compound, space group, method, E_ZPE from PBEsol phonons [meV atom⁻¹], "S_vib (298 K, PBEsol) [J/(mol K)]"
SmBN2, R-3m, "PBEsol, harmonic", 89.7, 77.2